First-principles data

InTi3S6 (R-3, No. 148); r2SCAN; unit-cell volume (hexagonal axes): 697.2 Å³; number of atoms in the cell: 30
AgCr(PO4)2 (P-1); r2SCAN+U; unit cell volume: 146.6 Å³; number of atoms in the cell: 12